Computed values

We ran rVV10 on Nb3 S8 Sn1 (space group P-3m1, no. 164) (remark: doubtful: the cell and its end members may not have kept one structure) and found that its alloy formation enthalpy from the P-3m1 parent compounds SnS$_{2}$ and NbS$_{2}$ is 52.01 meV/atom.